[G0W0@r2SCAN] NbV2C (space group C2/m): τ_e at 2 eV (G₀W₀) = 5.8 fs, single-shot GW inelastic MFP of excited electrons at 2 eV = 1.7 nm, single-shot GW inelastic MFP of excited electrons at 5 eV = 0.5 nm, hot-hole lifetime at 2 eV (G0W0) = 4.0 fs, G0W0 hole inelastic mean free path at 2 eV = 1.0 nm
[G0W0@r2SCAN] Ag₃Au₃In (space group Imm2), start: r²SCAN: τ_e at 2 eV (G₀W₀) = 16.7 fs, single-shot GW inelastic MFP of excited electrons at 2 eV = 19.8 nm, hot-hole lifetime at 2 eV (G0W0) = 17.4 fs, G0W0 hole inelastic mean free path at 2 eV = 13.1 nm, single-shot GW inelastic MFP of excited electrons at 5 eV = 3.7 nm
[G0W0@r2SCAN] ordered CuIn₁.₅Al₀.₅ (space group P4/mmm): τ_e at 2 eV (G₀W₀) = 13.1 fs, single-shot GW inelastic MFP of excited electrons at 2 eV = 17.6 nm, single-shot GW inelastic MFP of excited electrons at 5 eV = 3.6 nm, hot-hole lifetime at 2 eV (G0W0) = 14.4 fs, G0W0 hole inelastic mean free path at 2 eV = 13.6 nm
[G0W0@r2SCAN] Lu₂CN (space group P4/mmm): τ_e at 2 eV (G₀W₀) = 6.0 fs, single-shot GW inelastic MFP of excited electrons at 2 eV = 5.4 nm, single-shot GW inelastic MFP of excited electrons at 5 eV = 2.4 nm, hot-hole lifetime at 2 eV (G0W0) = 2.2 fs, G0W0 hole inelastic mean free path at 2 eV = 0.7 nm
[G0W0@r2SCAN] Sc₂InN (space group P6₃/mmc): τ_e at 2 eV (G₀W₀) = 4.4 fs, single-shot GW inelastic MFP of excited electrons at 2 eV = 1.8 nm, single-shot GW inelastic MFP of excited electrons at 5 eV = 0.3 nm, hot-hole lifetime at 2 eV (G0W0) = 3.7 fs, G0W0 hole inelastic mean free path at 2 eV = 2.3 nm